Y2PN (P4/mmm) by PBE -> conventional cell volume (Z = 1) 76.01 Å³
SrLaCd2Si2 (Pmma) by PBEsol -> unit cell volume 296.9 Å³, number of formula units Z 2, volume per atom 24.74 Å³